TiTa2W in P4/mmm by LDA -> unit cell volume (4 atoms) 65.36 Å³
orthorhombic ZrTaReMoS8 in Pmm2, #25 by rVV10 -> cell volume 236.7 Å³, number of formula units Z 1, volume per atom 19.72 Å³
monoclinic K2CdBr2Cl2 in C2/m, #12 by r²SCAN -> unit cell volume (14 atoms) 428.8 Å³
tetragonal CuTiP2 in P4/nmm, #129 by MS2 -> unit cell volume 108.1 Å³, number of formula units Z 2